Simulation summary

Q: What does r²SCAN+rVV10 give for monoclinic YZrSe3 (No. 5)?
A: The number of 4d electrons per yttrium atom in filled states is 2.0, the number of 4d electrons per zirconium atom in filled states is 2.8, the number of 4p electrons per selenium atom in filled states is 4.6 and the mean energy of the filled selenium 4p states measured from the Fermi level is -3.94 eV.

Q: What does r²SCAN+rVV10 give for orthorhombic Ca5GeBi2 (No. 62)?
A: The number of 6p electrons per bismuth atom in filled states is 4.9 and the occupied Bi 6p band centre relative to the VBM is -1.69 eV.

Task: estimate the r²SCAN+rVV10 result for tetragonal K2BiAlTe4 (No. 121).
Answer: number of 5s electrons per tellurium atom in filled states 1.8, occupied Te 5s band centre relative to the VBM -10.68 eV, number of 5p electrons per tellurium atom in filled states 4.6 and occupied Te 5p band centre relative to the VBM -2.15 eV

Task: estimate the r2SCAN meta-GGA result for hexagonal Ag3InGa3 (No. 194).
Answer: number of 4d electrons per silver atom in filled states 9.8, mean energy of the filled silver 4d states measured from the Fermi level -5.20 eV, number of 5s electrons per indium atom in filled states 1.5, mean energy of the filled indium 5s states measured from the Fermi level -5.23 eV, number of 5p electrons per indium atom in filled states 2.1 and mean energy of the filled indium 5p states measured from the Fermi level -3.00 eV

Q: What does r²SCAN+U give for trigonal CsV2WO8 (No. 164)?
A: The number of 5p electrons per cesium atom in filled states is 6.0, the mean energy of the filled cesium 5p states measured from the Fermi level is -8.15 eV, the number of 3d electrons per vanadium atom in filled states is 3.0, the mean energy of the filled vanadium 3d states measured from the Fermi level is -5.33 eV, the number of 5d electrons per tungsten atom in filled states is 3.1 and the mean energy of the filled tungsten 5d states measured from the Fermi level is -6.32 eV.

Task: estimate the r²SCAN+U+rVV10 result for monoclinic AgCu2Br6 (No. 15).
Answer: number of 4d electrons per silver atom in filled states 9.5, mean energy of the filled silver 4d states measured from the Fermi level -4.22 eV, number of 3d electrons per copper atom in filled states 9.6, mean energy of the filled copper 3d states measured from the Fermi level -2.73 eV, number of 4p electrons per bromine atom in filled states 5.4 and mean energy of the filled bromine 4p states measured from the Fermi level -2.38 eV

Task: estimate the r2SCAN meta-GGA result for monoclinic Ag3TaF8 (No. 15).
Answer: number of 4d electrons per silver atom in filled states 9.9, occupied Ag 4d band centre relative to the VBM -0.73 eV, number of 5d electrons per tantalum atom in filled states 2.0, occupied Ta 5d band centre relative to the VBM -5.91 eV, number of 2p electrons per fluorine atom in filled states 5.6 and occupied F 2p band centre relative to the VBM -4.15 eV

Q: What does r²SCAN+U give for Lu2CuPo2O6(SO4)2 (P-1)?
A: The number of 6p electrons per polonium atom in filled states is 1.8, the occupied Po 6p band centre relative to the VBM is -4.20 eV, the number of 3p electrons per sulfur atom in filled states is 1.2, the occupied S 3p band centre relative to the VBM is -6.68 eV, the number of 2p electrons per oxygen atom in filled states is 4.9 and the occupied O 2p band centre relative to the VBM is -2.98 eV.

Task: estimate the r2SCAN meta-GGA result for monoclinic Y8NiCu2 (No. 12).
Answer: number of 4d electrons per yttrium atom in filled states 2.1, mean energy of the filled yttrium 4d states measured from the Fermi level -1.28 eV, number of 3d electrons per nickel atom in filled states 8.8, mean energy of the filled nickel 3d states measured from the Fermi level -2.02 eV, number of 3d electrons per copper atom in filled states 9.6 and mean energy of the filled copper 3d states measured from the Fermi level -3.21 eV

Task: estimate the r2SCAN meta-GGA result for orthorhombic Sc2GaBi (No. 63).
Answer: number of 3d electrons per scandium atom in filled states 1.8, mean energy of the filled scandium 3d states measured from the Fermi level -1.77 eV, number of 4s electrons per gallium atom in filled states 1.2, mean energy of the filled gallium 4s states measured from the Fermi level -6.39 eV, number of 4p electrons per gallium atom in filled states 2.6 and mean energy of the filled gallium 4p states measured from the Fermi level -2.21 eV

Q: What does r2SCAN meta-GGA give for cubic Rb3MnH6 (No. 225)?
A: The number of 4p electrons per rubidium atom in filled states is 6.0, the mean energy of the filled rubidium 4p states measured from the Fermi level is -13.36 eV, the number of 3d electrons per manganese atom in filled states is 5.7, the mean energy of the filled manganese 3d states measured from the Fermi level is -3.23 eV, the number of 1s electrons per hydrogen atom in filled states is 1.4 and the mean energy of the filled hydrogen 1s states measured from the Fermi level is -4.35 eV.

Task: estimate the r²SCAN+rVV10 result for monoclinic K2Tl2S3 (No. 12).
Answer: number of 3p electrons per potassium atom in filled states 6.0, occupied K 3p band centre relative to the VBM -13.78 eV, number of 6s electrons per thallium atom in filled states 1.5, occupied Tl 6s band centre relative to the VBM -5.22 eV, number of 6p electrons per thallium atom in filled states 1.3 and number of 3p electrons per sulfur atom in filled states 4.8

Q: What does r²SCAN+rVV10 give for rhombohedral La2Se3 (No. 167)?
A: The number of 5d electrons per lanthanum atom in filled states is 1.7, the number of 4f electrons per lanthanum atom in filled states is 0.2, the occupied La 4f band centre relative to the VBM is -0.69 eV, the number of 4p electrons per selenium atom in filled states is 4.7 and the occupied Se 4p band centre relative to the VBM is -1.17 eV.

Task: estimate the r2SCAN meta-GGA result for tetragonal NiPdCu4 (No. 123).
Answer: number of 3d electrons per nickel atom in filled states 9.0, mean energy of the filled nickel 3d states measured from the Fermi level -1.37 eV, number of 4d electrons per palladium atom in filled states 9.5, mean energy of the filled palladium 4d states measured from the Fermi level -2.79 eV, number of 3d electrons per copper atom in filled states 9.8 and mean energy of the filled copper 3d states measured from the Fermi level -2.72 eV

Q: What does r2SCAN meta-GGA give for hexagonal Mg3Pd2AuIn3 (No. 189)?
A: The number of 5p electrons per indium atom in filled states is 2.7 and the mean energy of the filled indium 5p states measured from the Fermi level is -3.14 eV.

Q: What does r²SCAN+rVV10 give for monoclinic C14H19BrO4 (No. 4)?
A: The number of 4p electrons per bromine atom in filled states is 5.1 and the occupied Br 4p band centre relative to the VBM is -1.89 eV.